- KScBrCl2 [Cmcm]: r2SCAN+rVV10 spectral width of the transparent region above the lowest plasmon frequency 3.78 eV, width of the hyperbolic energy window 1.42 eV, C* 14, lightness L* 32, a* value 13, b* component in CIE L*a*b* color space 4
- Hf$_{3}$S$_{6}$Y [C2/m, no. 12]: DFT-r2SCAN spectral width of the transparent region above the lowest plasmon frequency 0.00 eV, width of the hyperbolic energy window 0.77 eV, C* 15, lightness L* 49, a* value 12, b* component in CIE L*a*b* color space -9
- ordered CaTa$_{0.5}$Nb$_{0.5}$N$_{2}$ [R$\bar{3}$m, no. 166]: r2SCAN+rVV10 spectral width of the transparent region above the lowest plasmon frequency 0.00 eV, width of the hyperbolic energy window 0.38 eV, C* 16, lightness L* 59, a* value -16, b* component in CIE L*a*b* color space -2
- Ba$_{3}$Bi$_{4}$O$_{12}$Rb [Im$\bar{3}$m, no. 229]: DFT-r2SCAN spectral width of the transparent region above the lowest plasmon frequency 0.56 eV, width of the hyperbolic energy window 0.00 eV, C* 22, lightness L* 28, a* value -4, b* component in CIE L*a*b* color space -21